DFT results

| Formula | Symmetry | Case | Theory | Remark | Result |
|---|---|---|---|---|---|
| trigonal CoNiAlSi2 | #156 | (11-20)-oriented surface | r²SCAN | on (11−20), next to Co | energy barrier for H2 dissociation from the molecularly adsorbed state (r²SCAN) 0.01 eV; r2SCAN TS energy for H2 dissociation relative to the gas-phase molecule and clean surface -0.36 eV |
| tetragonal MgGa2SiAs4 | #121 | (102)-oriented surface | r²SCAN | on (102), next to As and Ga | energy barrier for H2 dissociation from the molecularly adsorbed state (r²SCAN) 0.47 eV; dissociative adsorption barrier of gas-phase H2 (r2SCAN) 0.379 eV; adsorption energy ΔE_ads of H2 dissociated into neighboring fragments, calculated with r2SCAN -0.32 eV; r2SCAN TS energy for H2 dissociation relative to the gas-phase molecule and clean surface 0.38 eV |